crystal	space group	method	result
orthorhombic molybdenum tungsten boride (MoWB)	Cmcm	DFT-r2SCAN	conventional cell volume 146.5 Å³; number of formula units Z 4
orthorhombic rubidium potassium telluride (RbKTe$_3$)	Cmc2$_1$	DFT-PBEsol	conventional cell volume (Z = 4) 753.9 Å³
monoclinic intermetallic Fe$_3$CoNi$_8$	C2/m	MACE-MPA-0 (machine-learned potential)	conventional cell volume (Z = 2) 268.3 Å³; volume per atom 11.18 Å³
InSc3N2As2	P3m1	PET-MAD-S 1.6 (machine-learned potential)	conventional cell volume 164.2 Å³; number of formula units Z 1
tetragonal lanthanum scandium niobium oxide (LaScNb$_2$O$_8$)	I-4	MACE-MPA-0 (machine-learned potential)	conventional cell volume (Z = 2) 311.5 Å³
trigonal Pb$_2$SiGeN$_4$	P3m1	r2SCAN+rVV10	conventional cell volume 126.5 Å³; number of formula units Z 1
monoclinic tungsten molybdenum sulfide (WMo$_3$S$_8$)	Pm	DFT (LDA)	conventional cell volume 205.4 Å³; number of formula units Z 1; volume per atom 17.11 Å³
hexagonal lanthanum lead germanide (LaPbGe)	P-6m2	DFT-PBEsol	conventional cell volume (3 atoms) 86.09 Å³
monoclinic intermetallic Co$_2$PtNi$_8$	C2/m	EAM (force field)	conventional cell volume (Z = 2) 244.2 Å³
Pt	Fm-3m	rVV10	conventional cell volume 65.09 Å³; number of atoms in the cell 4
rhombohedral V$_2$SbS	R3m	MACE-MPA-0 (machine-learned potential)	conventional cell volume (hexagonal axes) 199.8 Å³; number of formula units Z 3; volume per atom 16.65 Å³
tetragonal strontium zirconium titanium oxide (Sr$_2$ZrTiO$_6$)	P4/mmm	DFT-PBE	conventional cell volume 133.9 Å³; number of formula units Z 1
GaAlAsSb	R3m	DFT (LDA)	conventional cell volume (hexagonal axes) 303.1 Å³; number of formula units Z 3
tetragonal intermetallic Sc$_3$Ti$_3$Ru$_2$Al$_4$	I4/mmm	DFT-HSE06	conventional cell volume 397.9 Å³; number of atoms in the cell 24
cubic intermetallic Cu$_2$ZnGa	Fm-3m	DFT-r2SCAN	conventional cell volume 203.8 Å³; number of formula units Z 4
Ti3W	Fm-3m	DFT-r2SCAN	conventional cell volume 264.3 Å³; number of atoms in the cell 16